With OFR2, we obtain for A15 V3Ge (#223) (shear strain of +3.38% between the [001] and [110] directions) an average DOS within approximately ±0.2 eV of the Fermi level of 1.421 states/eV per atom.
Calculations on γ′-Pt3Al ((111) biaxial strain, ε = +1%) with AM05 yield an average DOS within approximately ±0.2 eV of the Fermi level of 0.696 states/eV per atom and a mean carrier speed at the Fermi energy of 3.807 10⁵ m/s.
With vdW-DF-cx, we obtain for Mg2NiAg (P4/mmm) an average DOS within approximately ±0.2 eV of the Fermi level of 0.464 states/eV per atom and a mean carrier speed at the Fermi energy of 6.304 10⁵ m/s.
Calculations on tetragonal ScRhPt2 (#123) (uniaxial strain ∥ [100]: -1%) with HISS yield an average DOS within approximately ±0.2 eV of the Fermi level of 0.528 states/eV per atom, a mean carrier speed at the Fermi energy of 6.183 10⁵ m/s, an E_strained − E_unstrained of 1.035 meV/atom and a uniaxial normal stress (compression negative) of -2.352 GPa.
With vdW-DF2, we obtain for a monoclinic NbVSb4(010) slab (#8) (t_film = 3.6 Å) an average DOS within approximately ±0.2 eV of the Fermi level of 0.764 states/eV per atom, a spin polarization near the Fermi level of 19.50 % and a highest spin moment of any atom of 2.003 Bohr magnetons.
With rMS-RPBEl, we obtain for a tetragonal CoPdNi2(100) slab (#119) (t_film = 5.4 Å) (remark: doubtful) an average DOS within approximately ±0.2 eV of the Fermi level of 1.000 states/eV per atom and a spin polarization near the Fermi level of -68.67 %.
With HSE06, we obtain for hexagonal Zn2InN (#194) an average DOS within approximately ±0.2 eV of the Fermi level of 0.274 states/eV per atom.
With PBEsol, we obtain for a tetragonal Ti4CSb2(001) slab (#139) (t_film = 21.0 Å) an average DOS within approximately ±0.2 eV of the Fermi level of 0.945 states/eV per atom.